{"formula": "SrMgSe2", "sg": "#166", "case": "+1.5% biaxial strain in the (0001) plane", "xc": "vdW-DF3-opt1", "volume [Å³ per atom]": 25.3}